At the r2SCAN+rVV10 level, monoclinic cesium potassium beryllium oxide (CsKBe2O3) (C2/m, monoclinic) shows a ρ_calc of 3.37 g/cm^3, an energy above the lowest-energy combination of other phases of 41 meV atom⁻¹ and a crystal binding energy relative to isolated atoms of 4.87 eV per atom.
At the DFT (PBE) level, tetragonal Au1 Br1 F2 Sr2 (P4mm, tetragonal) shows a ρ_calc of 6.00 g/cm^3, an energy above the lowest-energy combination of other phases of 103 meV atom⁻¹ and a crystal binding energy relative to isolated atoms of 4.26 eV per atom.
According to DFT (PBEsol), orthorhombic LiCaHg intermetallic (Imm2, orthorhombic) has a ρ_calc of 5.76 g/cm^3 and a density of states at the Fermi level of 0.66 per eV per atom.
At the r2SCAN meta-GGA level, hexagonal calcium platinum germanide (CaPt3Ge2) (P6/mmm, hexagonal) shows a ρ_calc of 11.80 g/cm^3, a crystal binding energy relative to isolated atoms of 5.18 eV per atom and a density of states at the Fermi level of 0.61 per eV per atom.
At the vdW-DF3-opt2 level, rhombohedral sodium cadmium chloride (Na3Cd2Cl7) (R-3m, rhombohedral) shows a ρ_calc of 2.84 g/cm^3.
According to DFT (PBE), Rb3Tl3Cr2Se6 (P-62m) has a ρ_calc of 4.80 g/cm^3, an energy above the lowest-energy combination of other phases of 15 meV atom⁻¹ and a crystal binding energy relative to isolated atoms of 2.98 eV per atom.
According to r2SCAN meta-GGA, monoclinic rubidium potassium iron sulfide (RbKFe2S4) (C2, monoclinic) has a ρ_calc of 2.90 g/cm^3, an energy above the lowest-energy combination of other phases of 2 meV atom⁻¹ and a crystal binding energy relative to isolated atoms of 3.89 eV per atom.
According to r2SCAN meta-GGA, tetragonal silver indium selenide (AgIn5Se8) (P-42m, tetragonal) has a ρ_calc of 5.35 g/cm^3, an energy above the lowest-energy combination of other phases of 1 meV atom⁻¹ and a crystal binding energy relative to isolated atoms of 3.15 eV per atom.
According to r2SCAN+U, orthorhombic potassium manganese fluoride (KMnF5) (Immm, orthorhombic) has a ρ_calc of 3.08 g/cm^3 and an energy above the lowest-energy combination of other phases of 82 meV atom⁻¹.
At the r2SCAN meta-GGA level, perovskite LiNiH3 shows a ρ_calc of 3.43 g/cm^3, an energy above the lowest-energy combination of other phases of -20 meV atom⁻¹, a crystal binding energy relative to isolated atoms of 2.94 eV per atom and a density of states at the Fermi level of 0.14 per eV per atom.
At the r2SCAN+rVV10 level, trigonal bismuth aluminum oxide (BiAl3O6) (P-3, trigonal) shows a ρ_calc of 5.65 g/cm^3, an energy above the lowest-energy combination of other phases of 74 meV atom⁻¹ and a crystal binding energy relative to isolated atoms of 5.89 eV per atom.
According to r2SCAN meta-GGA, tetragonal ordered Ca2Mg0.5Hg2.5 (P4/mmm, tetragonal) has a ρ_calc of 7.81 g/cm^3, an energy above the lowest-energy combination of other phases of 15 meV atom⁻¹, a crystal binding energy relative to isolated atoms of 1.77 eV per atom and a density of states at the Fermi level of 0.51 per eV per atom.